Compound, Space group, Theory, Band gap by QSGW with the vertex [eV], Least direct gap by QSGW with the vertex [eV]
Ba2GeSe2Te2, P2_1/m, QSGW with the vertex, 2.16, 2.18